crystal & symmetry & case & theory & remark & result & measured \\
\hline
HTB-ferric fluoride & - & - & r²SCAN & - & density 3.16 g/cm³; energy above competing phases 18 meV/atom; cohesive energy 4.43 eV/atom & FeF3 (R-3c): cohesive energy 4.25 eV per atom (heats of formation); FeF3 (hexagonal): density 3.52 g/cm³ \\
film of Hf$_{0.9}$Sc$_{0.1}$O$_{1.95}$ on ML MoS$_2$ & - & - & r2SCAN with hybrid band edges & a learned potential made the glass; this method failed its lab check & electron barrier 2.398 eV; hole barrier 1.575 eV & - \\
diindium trisulfide & No. 8 & - & r2SCAN and r2SCAN+rVV10 & signs depend on the cell's orientation & Pockels coefficient (r42) -0.97 pm/V; Pockels coefficient (r33) 0.83 pm/V; Pockels coefficient (r51) -0.75 pm/V; Pockels coefficient (r13) -0.42 pm/V & - \\
BaSrAg$_2$Bi$_2$ & No. 164 & - & r2SCAN+rVV10 & - & mean Bader basin volume (Ba) 29.1 Å³; mean Bader basin volume (Sr) 20.5 Å³; mean Bader basin volume (Ag) 27.2 Å³; mean Bader basin volume (Bi) 40.9 Å³ & - \\
InGa$_4$As$_5$ & No. 82 & using the InGa$_4$P$_5$ cell parameters & HISS+SOC & - & calculated band gap 2.00 eV & Ga0.8In0.2As (alloy, F-43m): band gap 1.13 eV (film, 300 K, direct, epitaxial single crystal on (100) GaAs, n = 1e17 to 1e18 cm-3, electroreflectance) \\
Sc$_4$Fe$_3$Ga$_{16}$ & No. 123 & - & r²SCAN & - & shear modulus 52.1 GPa; Young's modulus 132 GPa; Poisson ratio 0.27; density 6.48 g/cm³; hydrostatic bulk modulus 94.2 GPa; universal anisotropy index 0.23 & - \\
amorphous Si81Ta19 oxide & - & - & HSE06 & a learned potential made the glass & calculated gap with tail states 5.107 eV & - \\
Y$_2$MgRu & No. 62 & - & r²SCAN & - & formation energy -0.21 eV/atom & - \\
rhombohedral FeBO$_3$(0001)/trigonal HfS$_2$(0001) & - & - & r2SCAN+rVV10 & - & work of separation 0.22 J/m²; shortest distance across 2.86 Å; interface dipole 0.08 eV & - \\
pyrochlore Lu2Ge2O7 & Fd-3m & - & r²SCAN & - & bulk modulus 226 GPa & - \\
AgBi$_2$S$_3$Cl & No. 11 & - & r2SCAN + spin-orbit coupling & The undoped crystal's own electrons and holes change the coefficient by 10 μV/K or more up to 10¹⁸ per cm³ at 600 K and up to 10¹⁹ at 900 K, and the second set's often at heavier doping and lower temperature too. Those values hang on the gap, and on giving electrons and holes the same relaxation time. r2SCAN usually makes a gap too narrow. HSE06 gives these bands a gap of 1.16 eV & undoped conductivity over relaxation time (600 K) 0.0061 ×10¹⁸ per Ω m s; undoped conductivity over relaxation time (900 K) 0.13 ×10¹⁸ per Ω m s & - \\
BiGaF$_6$ & No. 148 & - & r2SCAN shifted to the HSE06 gap & - & onset of direct absorption at 1 per μm 6.68 eV; calculated onset above band gap 0.24 eV; onset of direct absorption at 10 per μm 6.91 eV; direct absorption at 589 nm 0.00 per μm; efficiency of an ideal solar cell 0.5 μm thick by direct absorption 0.0 % & - \\
V$_5$SiC$_2$ (101) & No. 140 & terminated by V over C & r²SCAN & - & work function 3.55 eV & - \\
NiPd2B & Pmma & - & r²SCAN & - & volume 11.6 Å³/atom & - \\
TaSiO$_4$ & No. 12 & - & HSE06 & - & volume 9.6 Å³/atom & - \\
Cs2Se3S2 & C2/m & - & r2SCAN+rVV10 & - & interband ε2 (0.5 eV) 0.47; interband ε2 (0.75 eV) 1.3; interband ε2 (1 eV) 2.1; interband ε2 (1.25 eV) 2.0; interband ε2 (1.5 eV) 2.1; interband ε2 (2 eV) 3.8 & - \\
vanadium dioxide fluoride & No. 1 & - & HSE06 & - & calculated band gap 3.08 eV & - \\
TiMnRhSi & F-43m & - & MACE-MPA-0 (machine-learned potential) & - & lowest optical phonon at the zone centre (negative if imaginary) 235.5 cm⁻¹ & - \\
rock-salt CaSe & Fm-3m & - & HSE06, on the structure from r2SCAN & - & electronic permittivity in HSE06 4.97 & electronic permittivity 5.1 (rock-salt) \\
NaCa$_3$IrO$_6$ & No. 167 & - & r²SCAN & - & electrons per atom (filled shells, Ir 5d) 6.4; band centre from the valence band top (filled shells, Ir 5d) -4.62 eV; electrons per atom (filled shells, O 2p) 5.2; band centre from the valence band top (filled shells, O 2p) -3.31 eV & - \\
americium diiodide & No. 14 & - & r2SCAN+rVV10 & - & magnetisation 0.70 T & - \\
Cs$_3$Dy$_2$ScTe$_6$ & No. 12 & - & r2SCAN+rVV10 shifted to the HSE06 gap & 4f levels left out & calculated onset above band gap 0.82 eV; onset of direct absorption at 10 per μm 2.72 eV; direct absorption at 589 nm 0.00 per μm; efficiency of an ideal solar cell 0.5 μm thick by direct absorption 7.4 % & - \\
arsenic replacing silicon at the interface of TiC(111) with 4H-SiC(0001) & - & 3.05 x 10^14 cm^-2 & HSE06 & the reference site may not be converged; a lone dopant may differ; an idealized interface; the same calculation in r2SCAN failed its lab check on Si and Ge & segregation energy (from the interior of 4H-SiC) -2.10 eV & - \\
3R-gallium monoselenide & - & conduction electrons & HSE06 + spin-orbit coupling & - & Seebeck coefficient at 300 K (doping 1e+18 per cm³) -458 μV/K; Seebeck coefficient at 300 K (doping 1e+19 per cm³) -295 μV/K; Seebeck coefficient at 300 K (doping 1e+20 per cm³) -160 μV/K; Seebeck coefficient at 300 K (doping 1e+21 per cm³) -45 μV/K & - \\